DFT results

compound & symmetry & theory & theoretical absorption onset relative to the band gap [eV] & direct absorption edge (α = 10 μm⁻¹) [eV] & direct-transition absorption coefficient α(589 nm) [per μm] & limiting efficiency of a 0.5-micrometre-thick solar cell based on the direct absorption spectrum [%] \\
\hline
PaInSe$_3$ & Cmcm, #63 & r2SCAN+rVV10 shifted to the HSE06 gap & 0.37 & 2.07 & 14 & 19.7 \\
PuCeLi$_2$S$_4$ & P2/m, #10 & r2SCAN shifted to the HSE06 gap & 0.03 & 2.08 & 14 & 21.8 \\
K2MgNpSe4 & P2/m & r2SCAN+rVV10 shifted to the HSE06 gap & 0.37 & 2.97 & 0.00 & 10.8 \\
V$_2$Tl$_3$F$_7$ & I4/mmm, #139 & r2SCAN+U shifted to the HSE06 gap & 0.29 & 5.25 & 0.47 & 13.9 \\